As1 Br1 Te1 (space group #186) | HSE06+D3 | unit cell volume: 171.3 Å³ | number of atoms in the cell: 6
Cr2 Ge2 S1 Te3 (space group #160) | PBEsol | cell volume (hexagonal axes): 528.1 Å³ | number of atoms in the cell: 24
F12 K1 Li3 Ti2 (space group #167) | r2SCAN | cell volume V (hexagonal axes): 1673 Å³ | number of atoms in the cell: 108
Bi1 In4 Se3 (space group #139) | PET-MAD-S 1.6 (machine-learned potential) | unit cell volume (16 atoms): 428.1 Å³
Ga2 Ge1 Mg1 N4 (space group #121) | HSE06 | volume of the unit cell: 183.9 Å³ | number of formula units Z: 2
Cs1 Fe1 Mo2 O8 (space group #164) | r2SCAN+U | volume of the conventional unit cell (12 atoms): 227.9 Å³
Ba2 Cu3 O5 (space group #65) | r2SCAN | cell volume V (Z = 2): 298.8 Å³
Al1 Ga3 P3 Sb1 (space group #25) | LDA | volume of the unit cell: 172.5 Å³ | number of atoms in the cell: 8
Cd1 Hg1 Mg3 Se1 Te4 (space group #8) | PBEsol | volume of the unit cell (20 atoms): 646.8 Å³
Co1 Cu1 Sc2 Sn2 (space group #156) | r2SCAN | cell volume: 113.2 Å³ | number of formula units Z: 1 | volume per atom: 18.86 Å³
B2 Ru1 W1 (space group #38) | r2SCAN | unit-cell volume: 80.32 Å³ | number of atoms in the cell: 8
F5 Hg1 Rb2 (space group #123) | r2SCAN+SOC | unit cell volume: 166.4 Å³ | number of formula units Z: 1
Sc5YN6 (space group P2/m) | PBEsol | conventional cell volume (12 atoms): 140.6 Å³
Ge7 Si1 Zr4 (space group #8) | r2SCAN | cell volume V: 433.5 Å³ | number of atoms in the cell: 24 | volume per atom: 18.06 Å³
α-alane (aluminium hydride) | revPBE+D3 | unit cell volume (hexagonal axes, Z = 6): 184.6 Å³
Fe6GaIn (space group P4/mmm) | HSE06 (remark: doubtful: it relaxed to a cell whose proportions differ from the given one's by over 8%) | unit cell volume (8 atoms): 111.1 Å³ | volume per atom: 13.89 Å³
Hf2Zr2C (space group P4/mmm) | r2SCAN | cell volume V (5 atoms): 96.58 Å³
Co2 Ga1 Ge2 (space group #15) | r2SCAN | unit cell volume (20 atoms): 284.8 Å³ | volume per atom: 14.24 Å³
Cu2CdI4 (space group I222) | optB86b-vdW | unit cell volume: 460.7 Å³ | number of formula units Z: 2 | volume per atom: 32.91 Å³
SnGe2SiO8 (space group C2) | PBE | unit cell volume: 393.5 Å³ | number of formula units Z: 2
Pd1 V2 (space group #129) | r2SCAN | unit cell volume: 83.10 Å³ | number of formula units Z: 2
Ga1 Ge1 Nd1 (space group #187) | MACE-MPA-0 (machine-learned potential) (remark: not the ground state) | volume of the conventional unit cell: 66.69 Å³ | number of formula units Z: 1
molybdenum(II) oxide (space group #115) | r2SCAN+U | cell volume V: 76.44 Å³ | number of atoms in the cell: 6
Hg1 S8 Zn7 (space group #156) | r2SCAN | cell volume: 324.5 Å³ | number of atoms in the cell: 16
Al1 La3 O1 (space group #221) | r2SCAN | unit cell volume (5 atoms): 127.9 Å³
Al1 Ga1 N2 Zr6 (space group #38) | SevenNet-0 (machine-learned potential) | volume of the conventional unit cell: 349.7 Å³ | number of atoms in the cell: 20 | volume per atom: 17.48 Å³
MgInAsTe (space group R3m) | r2SCAN | conventional cell volume (hexagonal axes, 12 atoms): 371.2 Å³
Al6 Cu1 Si2 (space group #189) | MS-B86bl | cell volume (Z = 1): 142.0 Å³
As4 Cr1 Mg5 (space group #11) | r2SCAN+rVV10 | cell volume V (Z = 6): 1331 Å³
KLiS (space group P213) | r2SCAN | conventional cell volume: 284.3 Å³ | number of formula units Z: 4
Ge1 Ir1 (space group #62) | r2SCAN | unit cell volume: 125.0 Å³ | number of atoms in the cell: 8
N2 Nb1 Ti1 (space group #123) | WC | unit cell volume (Z = 1): 40.40 Å³